* Hf-Tc-In compound Hf$_{2}$TcIn in P4/mmm, No. 123: r2SCAN volume of the conventional unit cell 77.48 Å³, number of formula units Z 1
* HfWTe8 in P422: PBE unit-cell volume (10 atoms) 306.0 Å³